hybrid DFT (HSE06) gives perovskite NaO₃Sb a total spin moment per formula unit of 0.00 μB.
DFT (r2SCAN) gives CoFe₇MnNi₅ (space group P4mm) (remark: another spin order may be lower) a total spin moment per formula unit of 27.15 μB.
rev-vdW-DF2 predicts that AsCa (space group P6̄2m) has a total spin moment per formula unit of 0.00 μB.
r2SCAN+rVV10 predicts that N₂W (space group Fd3̄m) has a total spin moment per formula unit of 0.00 μB.
DFT (r2SCAN) gives HfTaFe4 (space group F-43m) a total spin moment per formula unit of 7.4 μB.
DFT (PBE) predicts that MgN₂Zr (space group Fd3̄m) has a total spin moment per formula unit of 0.00 μB.
DFT (r2SCAN) gives CrGa₄N₄V₇ (space group P6₃mc) a total spin moment per formula unit of 0.00 μB.
DFT (r2SCAN) gives Al₉Co₃Y₂ (space group Cmcm) a total spin moment per formula unit of 0.00 μB.